First-principles data

With r²SCAN+U, we obtain for monoclinic Rb3CeY2O6 (C2/m) an energy above hull of 7 meV/atom and a density of 5.22 g/cm³.
Calculations on scheelite-type CsRuO4 with r²SCAN yield an energy above hull of 0.0 meV/atom, a cohesive energy of 4.29 eV/atom and a density of 3.94 g/cm³.